tetragonal Ba<sub>8</sub>Bi<sub>5</sub>Se [I-4, no. 82]
functional: r2SCAN+rVV10
elastic constant (C11): 60.4 GPa
elastic constant (C12): 14.7 GPa
elastic constant (C13): 13.2 GPa
elastic constant (C33): 52.4 GPa
elastic constant (C44): 10.6 GPa
elastic constant (C66): 14.5 GPa

monoclinic CoNbTe<sub>2</sub> [P2<sub>1</sub>/c, no. 14]
functional: r2SCAN+rVV10
elastic constant (C11): 53.3 GPa
elastic constant (C12): 16.6 GPa
elastic constant (C13): 33.7 GPa
elastic constant (C22): 130 GPa
elastic constant (C23): 29.6 GPa
elastic constant (C33): 104 GPa

monoclinic sodium stannate (Na<sub>2</sub>SnO<sub>3</sub>) [C2/c, no. 15]
functional: DFT-r2SCAN
elastic constant (C11): 222 GPa
elastic constant (C12): 68.5 GPa
elastic constant (C13): 32.0 GPa
elastic constant (C22): 220 GPa
elastic constant (C23): 32.7 GPa
elastic constant (C33): 159 GPa

monoclinic CrAsSe<sub>4</sub> [C2/m, no. 12]
functional: r2SCAN+rVV10
elastic constant (C44): 42.6 GPa
elastic constant (C55): 21.5 GPa
elastic constant (C66): 11.9 GPa
elastic constant (C15): -15.2 GPa
elastic constant (C25): -4.1 GPa
elastic constant (C35): -29.7 GPa